First-principles data

PbHg₃Te₄ [P4̄3m, cubic] by r²SCAN50 -> unit-cell volume 297.6 Å³, number of atoms in the cell 8
Tl2CdGeTe4 [I-42m] by r²SCAN+rVV10 -> unit-cell volume 506.2 Å³, number of formula units Z 2